crystal	space group	functional	net moment per formula unit [μB]
NaBi3	Pmmm, No. 47	r2SCAN+rVV10	0.00